Computed values

At the r2SCAN level, Y2ScGe2 [P4/mbm] shows a total magnetic moment of 0.54 μB per formula unit.
According to r²SCAN+rVV10, Rb2AgVSe4 [I-42m] has a total spin moment of 0.00 μB/formula unit.
At the r2SCAN level, AgSe2Tm [P212121] (remark: 4f moments left out) shows a net magnetic moment of 0.00 μB/formula unit.
At the LDA level, Co2Mn2Ni5 [C2/m] (remark: another spin order may be lower) shows a net magnetic moment of 11.84 μB per formula unit.
At the PBE+U level, Mn6O8Sn [Immm] (remark: another spin order may be lower) shows a net magnetic moment of 18.06 μB per formula unit.
At the r2SCAN level, Ta5Ge3 [I4/mcm] shows a net magnetic moment of 0.00 μB/formula unit.
According to r2SCAN, VMnRuIr [F-43m] has a net magnetic moment of 0.00 μB per formula unit.
According to PBE, tetrataenite (FeNi) has a net moment of 3.27 μB/formula unit.
According to optB88-vdW, BiLaO6Ru [P312] (remark: another spin order may be lower) has a total magnetic moment per formula unit of 2.00 μB.
According to RPBE, IrMo2O8Ti [P2/m] has a total magnetic moment of 0.01 μB/formula unit.
At the PBE level, Co2NiRh [P3m1] (remark: another spin order may be lower) shows a total spin moment of 4.80 μB/formula unit.
According to LDA, Co6FeMn [Cmmm] has a net moment of 0.00 μB per formula unit.
According to r²SCAN+U, FeO [P21/m] has a magnetic moment per formula unit of 0.00 μB.
At the PBE level, Bi2Co3S2 [C2/m] (remark: other calculations of this phase find no net moment) shows a total magnetic moment of 0.95 μB/formula unit.
According to r2SCAN, Li6Sb [R-3m] has a magnetic moment per formula unit of 0.00 μB.
At the PBEsol level, Al3Sc7 [Immm] shows a net magnetic moment per formula unit of 0.00 μB.
According to r2SCAN, B8Ca3NO15Y [P63] has a net magnetic moment of 0.00 μB/formula unit.
According to r2SCAN, Ge5Ti [P63/mmc] has a total spin moment of 0.00 μB per formula unit.
According to r2SCAN, AsMnPd5 [P4/mmm] (remark: not the ground state) has a net magnetic moment per formula unit of 0.00 μB.
According to r2SCAN, ScCuSi [P63/mmc] has a magnetic moment of 0.00 μB/formula unit.
At the PBE level, F4KMo [Immm] shows a magnetic moment per formula unit of 0.00 μB.
At the LAK level, HfIn2MnS6Ti [C2] (remark: another spin order may be lower) shows a magnetic moment per formula unit of 5.02 μB.
At the HSEsol level, CdCu4Ge2O8Zn [P2/c] shows a net magnetic moment of 0.00 μB/formula unit.
At the r2SCAN level, Co2NbTa2W [Fmm2] shows a total magnetic moment of 0.00 μB per formula unit.
At the HSEsol level, AuBi7Cl48K24 [P-1] shows a net moment of 0.00 μB/formula unit.
At the rev-vdW-DF2 level, CdI2-type Cl2Fe (remark: other calculations of this phase find no net moment) shows a total magnetic moment of 4.00 μB per formula unit.
At the r²SCAN+rVV10 level, LaAcAg2As4 [Cmm2] shows a magnetic moment per formula unit of 0.00 μB.
At the r2SCAN level, Ni2RuRe3O11F [Amm2] shows a total magnetic moment per formula unit of 2.00 μB.
According to r²SCAN+rVV10, GeTiSe3 [R-3] has a total spin moment per formula unit of 0.29 μB.
According to HSE06, As37B39GeTe [P3] has a net moment of 0.00 μB per formula unit.
At the r2SCAN level, Ra2YbSnO6 [Fm-3m] shows a magnetic moment per formula unit of 0.00 μB.
According to r2SCAN, Ce2Pt3Al5 [Cmc21] has a total magnetic moment of 0.00 μB/formula unit.